First-principles data

We ran r²SCAN on the (100) surface of PrNi4Cd (F-43m) (ending in half a plane of Cd over 2 Ni) and found that its tensile surface stress averaged over directions is 1.3 N/m. When the (001) surface of Ta2Ru (I4/mmm) (ending in half a plane of Ru over Ta) is calculated with r²SCAN, the tensile surface stress averaged over directions is 4.1 N/m. We ran r²SCAN on the (010) face of K$_3$NpO$_4$(OH)$_2$·2H$_2$O (P2$_1$/c) (terminated by H over KO) and found that its tensile surface stress averaged over directions is 0.3 N/m. We ran r²SCAN on the (0001) surface of AlB2-type YB2 (P6/mmm) (ending in half a plane of Y over 2 B) and found that its tensile surface stress averaged over directions is 3.9 N/m. When the (101) face of PrNi$_2$P$_2$ (I4/mmm) (terminated by P over Ni) is calculated with r²SCAN, the tensile surface stress averaged over directions is 1.2 N/m. We ran r2SCAN+rVV10 on the (110) face of Ca$_4$Bi$_2$O (I4/mmm) (terminated by half a layer of Ca over Ca$_2$Bi$_2$O) and found that its tensile surface stress averaged over directions is 0.5 N/m. We ran r2SCAN+rVV10 on the (10$\bar{1}$0) face of MgBr$_2$ (P$\bar{3}$m1) (terminated by Br over Mg) and found that its tensile surface stress averaged over directions is 0.4 N/m. When the (111) face of Co$_2$TiGa (Fm$\bar{3}$m) (terminated by half a layer of Ti over Co) is calculated with r²SCAN, the tensile surface stress averaged over directions is 1.8 N/m. We ran r2SCAN+rVV10 on the (10$\bar{1}$) face of Gd$_3$CI$_3$ (P2$_1$/m) (terminated by 2 I over Gd) and found that its tensile surface stress averaged over directions is -0.1 N/m. We ran r²SCAN on the (100) face of Co$_3$C (Pnma) (terminated by Co over C) and found that its tensile surface stress averaged over directions is 3.3 N/m. We ran r²SCAN on the (10-10) surface of BaFe2Al9 (P6/mmm) (ending in half a plane of BaAl over 2 Al) and found that its tensile surface stress averaged over directions is 0.6 N/m. When the (001) face of Fe$_7$Co (C2/m) (terminated by half a layer of Fe over Fe, Fe, Fe and Co) is calculated with r²SCAN, the tensile surface stress averaged over directions is 2.8 N/m. We ran r²SCAN on the (001) face of TaW$_3$ (Cmcm) (terminated by TaW$_3$ over TaW$_3$) and found that its tensile surface stress averaged over directions is 4.4 N/m. When the (010) face of Y$_5$GaS$_9$ (P$\bar{1}$) (terminated by Y over Ga) is calculated with r2SCAN+rVV10, the tensile surface stress averaged over directions is -0.1 N/m. We ran r²SCAN on the (110) surface of HfTi4Bi4 (I4/m) (ending in Bi over Ti) and found that its tensile surface stress averaged over directions is 0.0 N/m. We ran r²SCAN on the (110) surface of KBH4 (P42/nmc) (ending in 2 H over KB) and found that its tensile surface stress averaged over directions is 0.3 N/m. We ran r²SCAN on the (100) face of alpha-NbO$_2$ (I4$_1$/a) (terminated by O over O and Nb) and found that its tensile surface stress averaged over directions is 0.4 N/m. When the (0001) face of PuRu$_3$B$_2$ (P6/mmm) (terminated by half a layer of PuB$_2$ over 3 Ru) is calculated with r²SCAN, the tensile surface stress averaged over directions is 1.7 N/m. We ran r²SCAN on the (100) face of W$_7$Mo (Im$\bar{3}$m) (terminated by half a layer of W over W$_3$Mo) and found that its tensile surface stress averaged over directions is 3.3 N/m. When the (10$\bar{1}$1) face of YRh$_4$Ga$_2$Al (R$\bar{3}$m) (terminated by half a layer of Y over Rh) is calculated with r²SCAN, the tensile surface stress averaged over directions is 3.7 N/m. We ran r²SCAN on the (001) face of Fe$_2$AlGe (P4/mmm) (terminated by half a layer of Fe over AlGe) and found that its tensile surface stress averaged over directions is -1.0 N/m. We ran r²SCAN on the (100) surface of Co21Ge2B6 (Fm-3m) (ending in half a plane of Ge over B) and found that its tensile surface stress averaged over directions is 1.1 N/m. When the (010) face of Aurivillius-phase Bi$_2$W$_2$O$_9$ (Pbcn) (terminated by 2 O over 4 O) is calculated with r²SCAN, the tensile surface stress averaged over directions is 0.3 N/m. When the (110) face of V$_8$Mn (I4/mmm) (terminated by 3 V over V$_2$Mn) is calculated with r²SCAN, the tensile surface stress averaged over directions is 0.2 N/m.